r2SCAN meta-GGA run on YNb4N5 [R-3m, #166], NSP calculation finished: ρ = 7.80 g/cm3, cohesive energy = 6.79 eV per atom, DOS(E_F) = 0.09 per eV per atom
r2SCAN meta-GGA run on RhIr [R-3m, #166] finished: ρ = 17.56 g/cm3, E_hull (compound itself excluded from the hull) = 2 meV per atom, cohesive energy = 6.31 eV per atom, DOS(E_F) = 1.06 per eV per atom
r²SCAN+D4 run on NbS2I2 [C2/m, #12] finished: ρ = 4.62 g/cm3
r2SCAN meta-GGA run on BaTl6 [R-3m] finished: ρ = 9.97 g/cm3, E_hull (compound itself excluded from the hull) = 65 meV per atom, cohesive energy = 2.24 eV per atom, DOS(E_F) = 0.66 per eV per atom